Computed values

Crystal; Space group; Case; Method; Remark; Result
body-centered cubic Ta(110) deposited on tetragonal Pb2ZrTiO6(110) [perovskite (100)]; -; -; r²SCAN+rVV10; -; "shortest interfacial contact distance 2.04 Å; interface dipole barrier 1.91 eV"
Cu3Si; P63/mmc; interstitial F; DFT-r2SCAN; -; "interstitial fluorine binding energy 0.72 eV; volume change on inserting one F atom 15.8 Å^3; difference in total cell magnetic moment (with minus without one interstitial F atom) 0.00 μB"
Ru3Mn8W; P3m1; -; DFT-r2SCAN; -; max. atomic-sphere spin moment ms 2.87 μB
CuLuCaTe3; P21/m; -; r²SCAN+rVV10; -; "zz component of the Ca electric-field-gradient tensor in its principal axis system -1.28 ×10²¹ V/m²; EFG asymmetry parameter η at the Ca site 0.60; Ca quadrupolar coupling constant CQ (absolute value) 1.27 MHz; highest pure quadrupole resonance frequency of calcium 0.261 MHz; zz component of the Lu electric-field-gradient tensor in its principal axis system -2.27 ×10²¹ V/m²; EFG asymmetry parameter η at the Lu site 0.44"
GaAuCa2; Amm2; -; DFT-r2SCAN; -; "Au 5d electron count per atom (filled states) 9.8; Au 5d-band center vs. EF (occupied states) -4.90 eV; Ga 4s electron count per atom (filled states) 1.6; Ga 4s-band center vs. EF (occupied states) -6.10 eV; Ga 4p electron count per atom (filled states) 3.1; Ga 4p-band center vs. EF (occupied states) -1.80 eV"
non-crystalline SiO2–SrO (65 mol% SiO2, 35 mol% SrO); -; -; DFT-r2SCAN; a learned potential made the glass; formation energy -3.069 eV atom⁻¹
Al2AgTa; P4/mmm; -; DFT-r2SCAN; -; "zz component of the Al electric-field-gradient tensor in its principal axis system -0.23 ×10²¹ V/m²; EFG asymmetry parameter η at the Al site 0.00; Al quadrupolar coupling constant CQ (absolute value) 0.813 MHz; highest pure quadrupole resonance frequency of aluminum 0.244 MHz"
Cs2MnF2Br4; I4/mmm; -; DFT-HSE06; -; calculated VBM–CBM gap 0.91 eV
CuPd3La4; Pmm2; -; DFT-r2SCAN; -; "zz component of the Cu electric-field-gradient tensor in its principal axis system 3.24 ×10²¹ V/m²; EFG asymmetry parameter η at the Cu site 0.67; Cu quadrupolar coupling constant CQ (absolute value) 17.2 MHz; highest pure quadrupole resonance frequency of copper 9.25 MHz"
SrAu2Al3; P6/mmm; -; DFT-r2SCAN; -; bulk resistivity at room temperature 12.3 μΩ·cm
Ni3Ca2O8; C2/m; at a temperature of 300 K; r²SCAN+U; -; "50% thermal conductivity accumulation frequency 87 cm⁻¹; 90% thermal conductivity accumulation frequency 220 cm⁻¹"
CrLiBr4; P2/m; isolated sheet, 3L; r²SCAN+rVV10; -; energy of cleavage 0.24 J/m^2